According to r2SCAN, BaRh$_2$B$_2$N in I4/mmm, #139 has an energy above the convex hull of 32 meV/atom, a cohesion energy of 5.77 eV per atom, an electronic DOS g(E$_F$) of 0.20 per eV per atom, a band-structure Sommerfeld coefficient γ$_{band}$ of 2.82 mJ/(mol K²) and a ρ of 7.89 g/cm3.
At the r2SCAN+U level, LaZnNiFeO$_6$ in Cm, #8 shows an energy above the convex hull of 132 meV/atom, an electronic DOS g(E$_F$) of 0.04 per eV per atom, a band-structure Sommerfeld coefficient γ$_{band}$ of 1.0 mJ/(mol K²) and a ρ of 6.48 g/cm3.
At the r2SCAN level, MgZn$_2$Al$_6$ in C2/m, #12 shows an energy above the convex hull of 87 meV/atom, a cohesion energy of 2.88 eV per atom, an electronic DOS g(E$_F$) of 0.36 per eV per atom, a band-structure Sommerfeld coefficient γ$_{band}$ of 7.65 mJ/(mol K²) and a ρ of 3.60 g/cm3.
At the PBEsol+DMFT level, TiCrMo$_2$C$_2$N$_2$ in P$\bar{3}$m1, #164 (SL with (m, n) = (2, 2)) shows an electronic heat capacity coefficient of 13.640 mJ/(mol K²).
At the PBEsol+DMFT level, Ni5Sn in Cmmm shows an electronic heat capacity coefficient of 28.860 mJ/(mol K²).
At the PBEsol+DMFT level, Zr$_2$VGa$_3$ in R$\bar{3}$m, #166 shows an electronic heat capacity coefficient of 21.732 mJ/(mol K²).
According to r2SCAN, Ag$_7$Se$_3$F in Cm, #8 has an energy above the convex hull of 66 meV/atom, a cohesion energy of 2.86 eV per atom, an electronic DOS g(E$_F$) of 0.14 per eV per atom, a band-structure Sommerfeld coefficient γ$_{band}$ of 3.6 mJ/(mol K²) and a ρ of 7.84 g/cm3.
According to r2SCAN, Na$_2$BaAu$_4$ in I4/mmm, #139 has an energy above the convex hull of 17 meV/atom, a cohesion energy of 3.09 eV per atom, an electronic DOS g(E$_F$) of 0.20 per eV per atom, a band-structure Sommerfeld coefficient γ$_{band}$ of 3.22 mJ/(mol K²), a ρ of 10.02 g/cm3 and a formation enthalpy with spin-orbit coupling of -0.509 eV per atom.
At the r2SCAN level, Y$_2$Nb$_4$Al$_3$C$_3$ in C2/c, #15 shows an energy above the convex hull of 0.0 meV/atom, a cohesion energy of 6.28 eV per atom, an electronic DOS g(E$_F$) of 0.48 per eV per atom, a band-structure Sommerfeld coefficient γ$_{band}$ of 13.7 mJ/(mol K²) and a ρ of 5.69 g/cm3.
According to r2SCAN+U, NaCrF$_6$ in Pnma, #62 has a vibrational entropy at 50 K of 26.4 J/(mol K), a vibrational entropy at 100 K of 70.4 J/(mol K), a vibrational entropy at 200 K of 147.2 J/(mol K), a vibrational entropy at 298 K of 207.2 J/(mol K), a vibrational entropy at 600 K of 330.4 J/(mol K) and a vibrational entropy at 1000 K of 428.0 J/(mol K).
According to r2SCAN, SrAgZn$_2$Sn in Imm2, #44 has an energy above the convex hull of 78 meV/atom, a cohesion energy of 2.49 eV per atom, an electronic DOS g(E$_F$) of 0.37 per eV per atom, a band-structure Sommerfeld coefficient γ$_{band}$ of 4.30 mJ/(mol K²), a ρ of 6.48 g/cm3 and a formation enthalpy with spin-orbit coupling of -0.317 eV per atom.
According to r2SCAN+rVV10, Ga4Sb3As in I-42m has a C$_V$,m at 50 K of 67.2 J/(mol K), a C$_V$,m at 100 K of 131.2 J/(mol K), a C$_V$,m at 200 K of 176.8 J/(mol K), a C$_V$,m at 298 K of 188.8 J/(mol K), a C$_V$,m at 600 K of 196.8 J/(mol K) and a C$_V$,m at 1000 K of 198.4 J/(mol K).